First-principles data

Task: estimate the r²SCAN+rVV10 result for SrGa₄(101) [I4/mmm] grown on Sr₂SnS₄(100) [Ama2].
Answer: shortest distance across the interface 2.43 Å and interface dipole potential step ΔV -0.358 eV

Q: What does r²SCAN+rVV10 give for Bi₂Ir₂O₇(100) [Fd3̄m] grown on SnO(001) [P4/nmm]?
A: The shortest distance across the interface is 2.19 Å and the interface dipole potential step ΔV is 0.300 eV.

Q: What does r²SCAN+rVV10 give for P4/mbm Nb3Si2(110) on I-42d AgGaS2(101)?
A: The shortest distance across the interface is 2.16 Å and the interface dipole potential step ΔV is -0.57 eV.

Task: estimate the r²SCAN+rVV10 result for ScRh₃(110) [Pm3̄m] grown on BN(0001) [P6₃/mmc].
Answer: shortest distance across the interface 2.31 Å and interface dipole potential step ΔV 1.05 eV

Q: What does r²SCAN+rVV10 give for TiAl(110) [P4/mmm] grown on RuSb₂(010) [Pnnm]?
A: The shortest distance across the interface is 2.63 Å and the interface dipole potential step ΔV is -0.45 eV.

Task: estimate the r²SCAN+rVV10 result for NbAs(001) [I4₁md] grown on RuB₂(001) [Pmmn].
Answer: shortest distance across the interface 2.28 Å and contact potential difference Φ(NbAs) − Φ(RuB₂) 0.707 eV

Task: estimate the r²SCAN+rVV10 result for MoSi₂(001) [I4/mmm] grown on Sr₃GeO(010) [Pnma].
Answer: shortest distance across the interface 1.67 Å

Task: estimate the r²SCAN+rVV10 result for Pm-3m TmMg(100) on Fm-3m KH(100).
Answer: shortest distance across the interface 2.06 Å and interface dipole potential step ΔV 2.58 eV

Q: What does r²SCAN+rVV10 give for Pm-3m PrB6(111) on R-3c Ti2O3(0001)?
A: The shortest distance across the interface is 2.35 Å.

Q: What does r²SCAN+rVV10 give for Ta₂B(001) [I4/mcm] grown on CrN(100) [Fm3̄m]?
A: The shortest distance across the interface is 2.17 Å and the interface dipole potential step ΔV is 1.28 eV.

Task: estimate the r²SCAN+rVV10 result for SiO₂(101̄0) [P3₂21] grown on ZnO(101̄0) [P6₃mc].
Answer: shortest distance across the interface 1.64 Å

Task: estimate the r²SCAN+rVV10 result for ThP(100) [Fm3̄m] grown on ZnGeAs₂(100) [I4̄2d].
Answer: shortest distance across the interface 2.37 Å and interface dipole potential step ΔV -1.02 eV

Task: estimate the r²SCAN+rVV10 result for Bi₁₂GeO₂₀(100) [I23] grown on BeO(112̄0) [P6₃mc].
Answer: shortest distance across the interface 1.63 Å

Q: What does r²SCAN+rVV10 give for TiAlN₂(001) [P4/mmm] [rock salt (100)] grown on InGaZnO₄(112̄0) [R3m]?
A: The shortest distance across the interface is 1.79 Å and the interface dipole potential step ΔV is -2.27 eV.

Task: estimate the r²SCAN+rVV10 result for Sc₄C₃(110) [I4̄3d] grown on BeSe(110) [F4̄3m].
Answer: shortest distance across the interface 1.84 Å

Q: What does r²SCAN+rVV10 give for I4/mcm Zr2Ni(101) on I-42d CuGaSe2(101)?
A: The shortest distance across the interface is 2.26 Å and the interface dipole potential step ΔV is -1.00 eV.

Q: What does r²SCAN+rVV10 give for TaMoN(001) [P4/nmm] grown on TiS₂(0001) [P3̄m1]?
A: The shortest distance across the interface is 2.61 Å and the interface dipole potential step ΔV is -3.25 eV.

Task: estimate the r²SCAN+rVV10 result for CuSe₂(101) [Pnnm] grown on HfSiO₄(100) [I4₁/amd].
Answer: shortest distance across the interface 2.16 Å and interface dipole potential step ΔV -0.18 eV

Q: What does r²SCAN+rVV10 give for I4/mmm In(101) on P63/mmc MoS2(0001)?
A: The shortest distance across the interface is 3.01 Å and the interface dipole potential step ΔV is -0.75 eV.

Task: estimate the r²SCAN+rVV10 result for Ti₅Se₄(110) [I4/m] grown on GeS(100) [Pnma].
Answer: shortest distance across the interface 2.54 Å and interface dipole potential step ΔV -0.32 eV

Q: What does r²SCAN+rVV10 give for Cmc21 Bi2SiO5(100) on P2/c GdTaO4(001)?
A: The shortest distance across the interface is 2.16 Å.

Q: What does r²SCAN+rVV10 give for Pnnm OsP2(010) on P41212 SiO2(101)?
A: The shortest distance across the interface is 2.12 Å and the interface dipole potential step ΔV is -2.10 eV.

Q: What does r²SCAN+rVV10 give for FeNi(001) [P4/mmm] grown on Cu₂CdGeSe₄(001) [I4̄2m]?
A: The shortest distance across the interface is 2.33 Å and the interface dipole potential step ΔV is -0.33 eV.

Task: estimate the r²SCAN+rVV10 result for FePt(101) [P4/mmm] grown on MoS₂(0001) [P6₃/mmc].
Answer: shortest distance across the interface 2.36 Å and interface dipole potential step ΔV 0.08 eV

Task: estimate the r²SCAN+rVV10 result for Sn(110) [I4₁/amd] grown on V₂O₅(001) [P2₁/m].
Answer: shortest distance across the interface 2.17 Å and interface dipole potential step ΔV -2.66 eV

Task: estimate the r²SCAN+rVV10 result for TiN(100) [Fm3̄m] grown on Ge₂Sb₂Te₅(0001) [P3̄m1].
Answer: shortest distance across the interface 3.09 Å and interface dipole potential step ΔV -1.23 eV

Q: What does r²SCAN+rVV10 give for Fe(110) [Im3̄m] grown on LuNbO₄(221̄) [C2/c]?
A: The shortest distance across the interface is 1.98 Å and the interface dipole potential step ΔV is 0.26 eV.

Q: What does r²SCAN+rVV10 give for Cu(111) [Fm3̄m] grown on Bi₂Te₂Se(0001) [R3̄m]?
A: The shortest distance across the interface is 2.71 Å and the interface dipole potential step ΔV is 0.726 eV.

Task: estimate the r²SCAN+rVV10 result for Ho(0001) [P6₃/mmc] grown on TbPO₄(100) [I4₁/amd].
Answer: shortest distance across the interface 2.63 Å and interface dipole potential step ΔV 0.509 eV

Q: What does r²SCAN+rVV10 give for TaMoN(001) [P4/nmm] grown on Sc₂Si₂O₇(010) [C2/m]?
A: The shortest distance across the interface is 2.09 Å and the interface dipole potential step ΔV is 0.489 eV.

Q: What does r²SCAN+rVV10 give for P-62m TaN(11-20) on P4mm PbTiO3(100)?
A: The shortest distance across the interface is 2.00 Å and the interface dipole potential step ΔV is 0.821 eV.

Task: estimate the r²SCAN+rVV10 result for In(110) [I4/mmm] grown on SrO(100) [Fm3̄m], fit 2.
Answer: shortest distance across the interface 2.46 Å and interface dipole potential step ΔV 2.27 eV